{"compound": "Ca5AuSi2", "space_group": "I4/mcm", "method": "r2SCAN meta-GGA", "average interband dielectric loss factor ε″ over the 800–2500 nm band": 19}
{"compound": "Ba2Co2Ge2C", "space_group": "P-1, No. 2", "method": "r2SCAN meta-GGA", "average interband dielectric loss factor ε″ over the 800–2500 nm band": 21}
{"compound": "Ca2AuGa12", "space_group": "P4/mmm", "method": "r2SCAN meta-GGA", "average interband dielectric loss factor ε″ over the 800–2500 nm band": 38}
{"compound": "RhTe2", "space_group": "C2/m, No. 12", "method": "r2SCAN meta-GGA", "average interband dielectric loss factor ε″ over the 800–2500 nm band": 21}
{"compound": "Ag2Au4Sb", "space_group": "I4/mmm", "method": "r2SCAN meta-GGA", "average interband dielectric loss factor ε″ over the 800–2500 nm band": 46}
{"compound": "Mg7InSn2", "space_group": "I4/mmm, No. 139", "method": "r2SCAN meta-GGA", "average interband dielectric loss factor ε″ over the 800–2500 nm band": 19}
{"compound": "Sc6PdSn2", "space_group": "P-62m, No. 189", "method": "r2SCAN meta-GGA", "average interband dielectric loss factor ε″ over the 800–2500 nm band": 27}
{"compound": "TiPd3Sn", "space_group": "Cmcm, No. 63", "method": "r2SCAN meta-GGA", "average interband dielectric loss factor ε″ over the 800–2500 nm band": 26}
{"compound": "BaNiGe", "space_group": "Pnma, No. 62", "method": "r2SCAN meta-GGA", "average interband dielectric loss factor ε″ over the 800–2500 nm band": 30}